r2SCAN predicts that parsonsite (Pb2UO2(PO4)2) has a ⟨q_Bader⟩(Pb) of 1.54 e, a ⟨q_Bader⟩(U) of 3.10 e, a ⟨q_Bader⟩(P) of 3.87 e and a ⟨q_Bader⟩(O) of -1.39 e.
r2SCAN gives La3AgAu [Cmcm] a ⟨q_Bader⟩(La) of 1.01 e, a ⟨q_Bader⟩(Ag) of -1.29 e and a ⟨q_Bader⟩(Au) of -1.73 e.
r2SCAN+U gives Ag2CuPtO4 [P2/m] a ⟨q_Bader⟩(Ag) of 0.57 e, a ⟨q_Bader⟩(Cu) of 1.09 e, a ⟨q_Bader⟩(Pt) of 1.66 e and a ⟨q_Bader⟩(O) of -0.97 e.
r2SCAN predicts that Ra2CdWO6 [Fm-3m] has a ⟨q_Bader⟩(Ra) of 1.65 e, a ⟨q_Bader⟩(Cd) of 1.34 e, a ⟨q_Bader⟩(W) of 3.10 e and a ⟨q_Bader⟩(O) of -1.29 e.
r2SCAN predicts that Ba3AgIn2 [Cmmm] has a ⟨q_Bader⟩(Ba) of 1.11 e, a ⟨q_Bader⟩(Ag) of -1.16 e and a ⟨q_Bader⟩(In) of -1.09 e.
r2SCAN gives YTaSi [I4/mmm] a ⟨q_Bader⟩(Y) of 1.52 e, a ⟨q_Bader⟩(Ta) of 0.38 e and a ⟨q_Bader⟩(Si) of -1.90 e.
r2SCAN+rVV10 gives BaSnTe2 [P4/mmm] a ⟨q_Bader⟩(Ba) of 1.37 e, a ⟨q_Bader⟩(Sn) of 0.72 e and a ⟨q_Bader⟩(Te) of -1.04 e.
r2SCAN gives Ca3Zn2Al7 [R-3m] a ⟨q_Bader⟩(Ca) of 1.30 e, a ⟨q_Bader⟩(Zn) of -1.16 e and a ⟨q_Bader⟩(Al) of -0.22 e.
r2SCAN predicts that NbRuRhZn [F-43m] has a ⟨q_Bader⟩(Nb) of 1.39 e, a ⟨q_Bader⟩(Ru) of -0.76 e, a ⟨q_Bader⟩(Rh) of -0.89 e and a ⟨q_Bader⟩(Zn) of 0.26 e.
r2SCAN predicts that ZrNi6Sn [P4/mmm] has a ⟨q_Bader⟩(Zr) of 1.58 e, a ⟨q_Bader⟩(Ni) of -0.35 e and a ⟨q_Bader⟩(Sn) of 0.55 e.
r2SCAN predicts that Ti2RhAu [P4/mmm] has a ⟨q_Bader⟩(Ti) of 1.36 e, a ⟨q_Bader⟩(Rh) of -1.48 e and a ⟨q_Bader⟩(Au) of -1.23 e.
r2SCAN+rVV10 predicts that K2Pu2HfSe6 [C2/m] has a ⟨q_Bader⟩(K) of 0.81 e, a ⟨q_Bader⟩(Pu) of 1.73 e, a ⟨q_Bader⟩(Hf) of 2.13 e and a ⟨q_Bader⟩(Se) of -1.20 e.
r2SCAN gives HfTi2Ir2In3 [Amm2] a ⟨q_Bader⟩(Hf) of 1.58 e, a ⟨q_Bader⟩(Ti) of 1.43 e, a ⟨q_Bader⟩(Ir) of -1.86 e and a ⟨q_Bader⟩(In) of -0.24 e.
r2SCAN predicts that EuPt2Si2 [I4/mmm] has a ⟨q_Bader⟩(Eu) of 1.43 e, a ⟨q_Bader⟩(Pt) of -1.25 e and a ⟨q_Bader⟩(Si) of 0.53 e.
r2SCAN gives ZrIrP [P21/m] a ⟨q_Bader⟩(Zr) of 1.70 e, a ⟨q_Bader⟩(Ir) of -0.85 e and a ⟨q_Bader⟩(P) of -0.84 e.
r2SCAN+rVV10 predicts that PbAcO2Cl [I4mm] has a ⟨q_Bader⟩(Pb) of 1.29 e, a ⟨q_Bader⟩(Ac) of 2.23 e, a ⟨q_Bader⟩(O) of -1.35 e and a ⟨q_Bader⟩(Cl) of -0.83 e.